DFT results

We ran HSE06 + spin-orbit coupling on conduction electrons in K2NaBP2 in C2/m, No. 12 and found that its S (600 K, doping 1e+18 cm⁻³) is -706 μV/K, its S (600 K, doping 1e+19 cm⁻³) is -507 μV/K, its S (600 K, doping 1e+20 cm⁻³) is -311 μV/K and its S (600 K, doping 1e+21 cm⁻³) is -126 μV/K.

We ran r2SCAN + spin-orbit coupling on conduction electrons in SnGeS2 in Pmc21, No. 26 (remark: The undoped crystal's own electrons and holes change the coefficient by 10 μV/K or more up to 10¹⁸ per cm³ at 900 K, and the second set's often at heavier doping and lower temperature too. Those values hang on the gap, and on giving electrons and holes the same relaxation time. r2SCAN usually makes a gap too narrow. HSE06 gives these bands a gap of 1.28 eV) and found that its S (600 K, doping 1e+18 cm⁻³) is -575 μV/K, its S (600 K, doping 1e+19 cm⁻³) is -379 μV/K, its S (600 K, doping 1e+20 cm⁻³) is -196 μV/K and its S (600 K, doping 1e+21 cm⁻³) is -84 μV/K.

We ran HSE06 + spin-orbit coupling on electrons in BaCuScS3 in Cmcm and found that its S (600 K, doping 1e+18 cm⁻³) is -535 μV/K, its S (600 K, doping 1e+19 cm⁻³) is -339 μV/K, its S (600 K, doping 1e+20 cm⁻³) is -157 μV/K and its S (600 K, doping 1e+21 cm⁻³) is -45 μV/K.

We ran HSE06 + spin-orbit coupling on electrons in Sr3Si2P4 in C2/c and found that its S (600 K, doping 1e+18 cm⁻³) is -535 μV/K, its S (600 K, doping 1e+19 cm⁻³) is -340 μV/K, its S (600 K, doping 1e+20 cm⁻³) is -171 μV/K and its S (600 K, doping 1e+21 cm⁻³) is -64 μV/K.

We ran HSE06 + spin-orbit coupling on holes in Sr2CaBN3 in P4/mmm, No. 123 and found that its S (600 K, doping 1e+18 cm⁻³) is 664 μV/K, its S (600 K, doping 1e+19 cm⁻³) is 466 μV/K, its S (600 K, doping 1e+20 cm⁻³) is 268 μV/K and its S (600 K, doping 1e+21 cm⁻³) is 82 μV/K.

We ran r2SCAN + spin-orbit coupling on holes in ZnGa2Te2S2 in P1, No. 1 and found that its S (600 K, doping 1e+18 cm⁻³) is 624 μV/K, its S (600 K, doping 1e+19 cm⁻³) is 426 μV/K, its S (600 K, doping 1e+20 cm⁻³) is 238 μV/K and its S (600 K, doping 1e+21 cm⁻³) is 98 μV/K.

When conduction electrons in strontium dioxide (SrO2) in C2/c, No. 15 is calculated with r2SCAN + spin-orbit coupling, the S (600 K, doping 1e+18 cm⁻³) is -662 μV/K, the S (600 K, doping 1e+19 cm⁻³) is -464 μV/K, the S (600 K, doping 1e+20 cm⁻³) is -269 μV/K and the S (600 K, doping 1e+21 cm⁻³) is -102 μV/K.

We ran HSE06 + spin-orbit coupling on holes in Sr3Ca3As4P2 in P-62m, No. 189 and found that its S (600 K, doping 1e+18 cm⁻³) is 507 μV/K, its S (600 K, doping 1e+19 cm⁻³) is 325 μV/K, its S (600 K, doping 1e+20 cm⁻³) is 158 μV/K and its S (600 K, doping 1e+21 cm⁻³) is 56 μV/K.

When holes in Te2SO7 in Pmn21, No. 31 is calculated with HSE06 + spin-orbit coupling, the S (600 K, doping 1e+18 cm⁻³) is 703 μV/K, the S (600 K, doping 1e+19 cm⁻³) is 505 μV/K, the S (600 K, doping 1e+20 cm⁻³) is 310 μV/K and the S (600 K, doping 1e+21 cm⁻³) is 135 μV/K.

When electrons in tetragonal TlInTe2 in I4/mcm is calculated with r2SCAN + spin-orbit coupling (remark: The undoped crystal's own electrons and holes change the coefficient by 10 μV/K or more up to 10¹⁹ per cm³ at 900 K, and the second set's often at heavier doping and lower temperature too. Those values hang on the gap, and on giving electrons and holes the same relaxation time. r2SCAN usually makes a gap too narrow. HSE06 gives these bands a gap of 0.84 eV), the S (600 K, doping 1e+18 cm⁻³) is -549 μV/K, the S (600 K, doping 1e+19 cm⁻³) is -359 μV/K, the S (600 K, doping 1e+20 cm⁻³) is -188 μV/K and the S (600 K, doping 1e+21 cm⁻³) is -69 μV/K.

We ran HSE06 + spin-orbit coupling on conduction electrons in hafnium titanate (HfTiO4) in P2/c, No. 13 and found that its S (600 K, doping 1e+18 cm⁻³) is -793 μV/K, its S (600 K, doping 1e+19 cm⁻³) is -594 μV/K, its S (600 K, doping 1e+20 cm⁻³) is -397 μV/K and its S (600 K, doping 1e+21 cm⁻³) is -205 μV/K.

We ran HSE06 + spin-orbit coupling on holes in La2GaAlO6 in C2/m, No. 12 and found that its S (600 K, doping 1e+18 cm⁻³) is 828 μV/K, its S (600 K, doping 1e+19 cm⁻³) is 629 μV/K, its S (600 K, doping 1e+20 cm⁻³) is 432 μV/K and its S (600 K, doping 1e+21 cm⁻³) is 239 μV/K.

When conduction electrons in CaTiTeO6 in P-31c, No. 163 is calculated with HSE06 + spin-orbit coupling, the S (600 K, doping 1e+18 cm⁻³) is -654 μV/K, the S (600 K, doping 1e+19 cm⁻³) is -456 μV/K, the S (600 K, doping 1e+20 cm⁻³) is -261 μV/K and the S (600 K, doping 1e+21 cm⁻³) is -81 μV/K.

We ran HSE06 + spin-orbit coupling on conduction electrons in Tl4O3 in P21/m, No. 11 and found that its S (600 K, doping 1e+18 cm⁻³) is -479 μV/K, its S (600 K, doping 1e+19 cm⁻³) is -285 μV/K and its S (600 K, doping 1e+20 cm⁻³) is -126 μV/K.

When conduction electrons in calcium magnesium disilicate (CaMgSi2O6) in C2/c, No. 15 is calculated with HSE06 + spin-orbit coupling, the S (600 K, doping 1e+18 cm⁻³) is -488 μV/K, the S (600 K, doping 1e+19 cm⁻³) is -293 μV/K and the S (600 K, doping 1e+20 cm⁻³) is -120 μV/K.

We ran HSE06 + spin-orbit coupling on conduction electrons in CaBi4O9 in P2/c, No. 13 and found that its S (600 K, doping 1e+18 cm⁻³) is -630 μV/K, its S (600 K, doping 1e+19 cm⁻³) is -432 μV/K, its S (600 K, doping 1e+20 cm⁻³) is -241 μV/K and its S (600 K, doping 1e+21 cm⁻³) is -96 μV/K.